θ-TaN (P-6m2), dilute solid solution of sulfur by DFT-r2SCAN -> N-site substitutional solution enthalpy of S 0.62 eV, ΔH_sol(S on N site) at saturation 2.37 eV, S_N defect relaxation volume ΔV_rel 9.1 Å^3